Calculated properties

r2SCAN predicts that chlorine at an interstitial site in amorphous Nb₂₈.₅₇O₇₁.₄₃ (site-to-site average) (remark: the same calculation in HSE06 failed its lab check; a learned potential made the glass) has a (+/0) level relative to the valence band maximum of 1.64 eV, a (0/−) level relative to the valence band maximum of 0.63 eV and a (+/−) level relative to the valence band maximum of 1.14 eV. HSE06 gives an oxygen interstitial in tetragonal Cd₃O₅Si in P4/nmm, tetragonal a (+/0) level relative to the valence band maximum of 1.24 eV and a (+/0) level's depth below the conduction band minimum of 1.27 eV. HSE06 predicts that magnesium at an interstitial site in orthorhombic hafnium oxide HfO₂ in Pca2₁, orthorhombic (remark: further charges may be stable) has a (2+/+) level relative to the valence band maximum of 5.00 eV and a (2+/+) level's depth below the conduction band minimum of 1.08 eV. r²SCAN with HSE06 band edges gives a sulfur-on-zinc antisite defect in cubic N₁₂P₆SZn₄ in I-43m, cubic a (3+/2+) level relative to the valence band maximum of 0.11 eV, a (3+/2+) level's depth below the conduction band minimum of 5.71 eV, a (2+/+) level relative to the valence band maximum of 0.86 eV, a (2+/+) level's depth below the conduction band minimum of 4.96 eV, a (+/0) level relative to the valence band maximum of 1.65 eV and a (+/0) level's depth below the conduction band minimum of 4.17 eV. HSE06 gives a complex of cadmium on the gallium site and a vacant gallium site in zinc-blende GaP (remark: Cd_Ga–v_Ga(0) can rearrange into a lower defect; the host may rearrange around Cd_Ga–v_Ga(0); Cd_Ga–v_Ga can rearrange into a lower defect) a (0/2−) level relative to the valence band maximum of 1.10 eV and a (0/2−) level's depth below the conduction band minimum of 1.14 eV. DD-RSH-CAM gives hydrogen at an interstitial site in monoclinic B₂BaF₈ in C2/m, monoclinic a (+/−) level relative to the valence band maximum of 9.69 eV and a (+/−) level's depth below the conduction band minimum of 5.61 eV. r²SCAN with HSE06 band edges gives nitrogen on the oxygen site in alpha-Ga₂O₃ in R-3c, rhombohedral a (0/−) level relative to the valence band maximum of 2.31 eV and a (0/−) level's depth below the conduction band minimum of 2.31 eV. As measured, Ga2O3 (β, C2/m) has a defect level above the valence band of 0.165 eV (film, for N, acceptor). r²SCAN+rVV10 with HSE06 band edges predicts that interstitial H in CaAl2Te4 in P4/nbm has a (+/−) level relative to the valence band maximum of 1.20 eV and a (+/−) level's depth below the conduction band minimum of 0.78 eV. HSE06 predicts that interstitial H in AgZn2GaO4 in I-42m has a (+/0) level relative to the valence band maximum of 1.62 eV and a (+/0) level's depth below the conduction band minimum of 0.03 eV. r²SCAN+rVV10 with HSE06 band edges predicts that a vacant tellurium site in triclinic In₂SeTe₃Zn in P1, triclinic (1a site at (0.64, 0.14, 0.26)) has a (2+/0) level relative to the valence band maximum of 0.19 eV, a (2+/0) level's depth below the conduction band minimum of 1.45 eV, a (0/2−) level relative to the valence band maximum of 1.42 eV and a (0/2−) level's depth below the conduction band minimum of 0.22 eV. r²SCAN with HSE06 band edges predicts that O vacancy in La2O2Se in P-3m1 (remark: further charges may be stable) has a (2+/+) level relative to the valence band maximum of 1.62 eV, a (2+/+) level's depth below the conduction band minimum of 1.76 eV, a (+/0) level relative to the valence band maximum of 2.63 eV and a (+/0) level's depth below the conduction band minimum of 0.75 eV. r²SCAN with HSE06 band edges predicts that a nitrogen-on-aluminum antisite defect in monoclinic ordered Ga₀.₂₅Al₀.₇₅N in Cm, monoclinic (2a site at (0.5, 0, 0.5)) (remark: further charges may be stable) has a (−/2−) level relative to the valence band maximum of 3.48 eV, a (−/2−) level's depth below the conduction band minimum of 1.41 eV, a (2−/3−) level relative to the valence band maximum of 3.96 eV and a (2−/3−) level's depth below the conduction band minimum of 0.93 eV.